Calculated properties

crystal; space group; method; result
C15 RbBi2; -; r²SCAN+rVV10; "volume of the conventional unit cell (24 atoms) 871.9 Å³; volume per atom 36.33 Å³"
TiFe4B8; Imm2; r2SCAN; "volume of the conventional unit cell (Z = 2) 213.5 Å³; volume per atom 8.210 Å³"
LaYSc2Zn2In2; P-4m2; PBEsol; "volume of the conventional unit cell (Z = 1) 185.0 Å³; volume per atom 23.13 Å³"
KBa2Ge2Cl; Cmmm; PBEsol; "volume of the conventional unit cell 398.8 Å³; number of atoms in the cell 12; volume per atom 33.23 Å³"
Ba2NaO3; Immm; PBEsol; "volume of the conventional unit cell 215.7 Å³; number of formula units Z 2; volume per atom 17.98 Å³"
Co9Si4; I4/mcm; r2SCAN; volume of the conventional unit cell (52 atoms) 662.0 Å³
NbPBr; P-6m2; PBE+D3(BJ); volume of the conventional unit cell (Z = 2) 116.2 Å³
NaAlSTe; I212121; PBEsol; volume of the conventional unit cell (Z = 4) 427.1 Å³
La3BiO2; I4/mmm; r²SCAN+rVV10; volume of the conventional unit cell (Z = 2) 283.7 Å³
TaSnPtS6; P3m1; vdW-DF-cx; "volume of the conventional unit cell (Z = 1) 180.7 Å³; volume per atom 20.08 Å³"
Be2SrAs2; P-3m1; HSE12; volume of the conventional unit cell (5 atoms) 94.58 Å³
MoNiB2; Pnma; r2SCAN; volume of the conventional unit cell (Z = 4) 145.4 Å³